Computed values

formula & symmetry & case & method & CO adsorption energy (RPBE) [eV] \\
\hline
Nb$_2$Ir$_6$B & Fm$\bar{3}$m & (111) surface & RPBE & -1.419 \\